First-principles data

[PET-MAD-S 1.6+D3(BJ) (machine-learned potential)] HgAl₂Po₄ (space group I-4): shear modulus (Hill average) = 13.74 GPa, Young's modulus (Hill average) = 35.63 GPa, elastic constant C11 = 41.64 GPa, elastic constant C12 = 19.78 GPa, elastic constant C13 = 25.41 GPa, elastic constant C33 = 39.24 GPa